Calculated properties

MgV2O4 (Cmcm) / optPBE-vdW (remark: not the ground state; doubtful: it includes the strain energy of another functional's geometry) / E$_f$: -2.56 eV atom⁻¹
EuIn16HfAs6Se36 (P1) / r2SCAN+rVV10 / E$_f$: -0.59 eV atom⁻¹
trigonal Mg$_3$HgSe$_3$Te (P3m1, No. 156) / hybrid DFT (HSE06) / E$_f$: -1.08 eV atom⁻¹
cubic MoCaBa$_2$O$_6$ (Fm$\bar{3}$m, No. 225) / hybrid DFT (HSE06) / E$_f$: -2.72 eV atom⁻¹
rhombohedral MoLa$_2$MgO$_6$ (R$\bar{3}$, No. 148) / DFT-PBEsol / E$_f$: -2.94 eV atom⁻¹
hexagonal Zn$_3$Cu$_2$AuHf$_3$ (P$\bar{6}$2m, No. 189) / optB88-vdW (remark: doubtful: it includes the strain energy of another functional's geometry) / E$_f$: -0.31 eV atom⁻¹
K3Au3As2 (R-3m) / r2SCAN+rVV10 / E$_f$: -0.54 eV atom⁻¹
Sc2CI2 (P-3m1) / r2SCAN+rVV10 / E$_f$: -1.10 eV atom⁻¹
orthorhombic PuK$_2$CsO$_5$ (Immm, No. 71) / r2SCAN+U / E$_f$: -2.25 eV atom⁻¹
hexagonal V$_2$Er (P6/mmm, No. 191) / DFT-PBEsol / E$_f$: 0.47 eV atom⁻¹
triclinic SnTi$_5$Ag$_{12}$S$_{18}$ (P1, No. 1) / r2SCAN+rVV10 / E$_f$: -0.70 eV atom⁻¹
monoclinic VInO$_4$ (C2/m, No. 12) / DFT (r2SCAN) / E$_f$: -2.17 eV atom⁻¹